r2SCAN predicts that HfMoSi4 (space group P4/mmm) has a density of states within about 0.2 eV of the Fermi level of 0.250 states/eV per atom, a Drude plasma energy (mean over directions) of 4.968 eV, a Drude plasma energy (in the basal plane) of 5.579 eV, a Drude plasma energy (along c) of 3.437 eV, a resistivity times mean free path, ρλ (mean over directions) of 15.64 10⁻¹⁶ Ω m² and a resistivity times mean free path, ρλ (in the basal plane) of 12.64 10⁻¹⁶ Ω m².

r2SCAN predicts that tetragonal TcPt$_2$ (space group I4/mmm) has a volume of 14.8 Å³/atom.

r2SCAN+rVV10 gives orthorhombic ZrGe$_3$ (space group Cmcm) a density of 7.06 g/cm³, an energy above competing phases of 90 meV/atom, a cohesive energy of 4.95 eV/atom and a states at Fermi level of 0.25 per eV per atom.

PET-OMAD-S (machine-learned potential) predicts that tetragonal Hg$_2$ZnTe$_3$ (space group I$\bar{4}$m2) has a formation energy of -0.21 eV/atom.

r2SCAN+D3(BJ) predicts that alpha-Bi$_2$SeO$_5$ (remark: doubtful) has a mean electron effective mass of 0.75 m_e.

r2SCAN gives Mo2CuB3 (space group P-6m2) a density of 8.09 g/cm³, an energy above competing phases of 310 meV/atom, a cohesive energy of 5.71 eV/atom and a states at Fermi level of 0.36 per eV per atom.

PBE gives rhombohedral H$_3$POF$_6$ (space group R3) a formation energy of -2.02 eV/atom.

r2SCAN gives orthorhombic Ba$_2$MoO$_5$ (space group Pnma) a calculated band gap of 2.49 eV.